DFT results

[r²SCAN+rVV10] AgY2LiTe4 (P2/m, monoclinic): ΔE_hull = 33 meV atom⁻¹, cohesive energy (E_coh) = 4.21 eV atom⁻¹, ρ_calc = 5.82 g/cm3, formation energy with SOC = -1.266 eV atom⁻¹